compound	symmetry	theory	result
AlGa₂In₃Sb₆	C222	SevenNet-0 (machine-learned potential)	volume of the conventional unit cell 799.4 Å³; number of atoms in the cell 24; volume per atom 33.31 Å³
Ag₆As₂Sr	P4/mmm	PBEsol	volume of the conventional unit cell (9 atoms) 173.5 Å³